Simulation summary

Compound, Space group, Case, Method, Remark, Result
β-Ga2O3, C2/m, pair made of calcium substituting for gallium and a hydrogen interstitial defect, hybrid DFT (HSE06), -, pairing energy (positive means attraction) for Ca_Ga[0] + H_i[+] → (Ca_Ga–H_i)[+] 0.52 eV; pairing energy (positive means attraction) for Ca_Ga[-] + H_i[+] → (Ca_Ga–H_i)[0] 0.81 eV
monoclinic HfO2, -, pair made of calcium substituting for hafnium and indium substituting for hafnium, hybrid DFT (HSE06), the host may rearrange around Ca_Hf–In_Hf(0); the host may rearrange around Ca_Hf(0), pairing energy (positive means attraction) for neutral defects 0.91 eV
4H-SiC, P63mc, pair made of gallium substituting for silicon and vanadium substituting for silicon, hybrid DFT (HSE06), -, "pairing energy (positive means attraction) for p-type limit, EF = Ev 0.40 eV; pairing energy (positive means attraction) for EF = Ev + Eg/2 0.14 eV; pairing energy (positive means attraction) for n-type limit, EF = Ec -0.48 eV; pairing energy (positive means attraction) for neutral defects 1.48 eV"
monoclinic ZrO2, P21/c, Ga on Zr's site next to Ta on Zr's site, hybrid DFT (HSE06), -, pairing energy (positive means attraction) for EF = Ev + Eg/2 0.36 eV; pairing energy (positive means attraction) for neutral defects 4.15 eV
h-BN, P63/mmc, Al on B's site next to B on N's site, PBE0, B_N(+1) may not be converged, pairing energy (positive means attraction) for Al_B[0] + B_N[+] → (Al_B–B_N)[+] 1.74 eV
alpha-quartz GeO2, -, pair made of hafnium substituting for germanium and a germanium vacancy defect, DFT (r2SCAN), Hf_Ge–v_Ge(-2) can rearrange into a lower defect; v_Ge can rearrange into a lower defect, pairing energy (positive means attraction) for Hf_Ge[0] + Vac_Ge[2-] → (Hf_Ge–Vac_Ge)[2-] 1.56 eV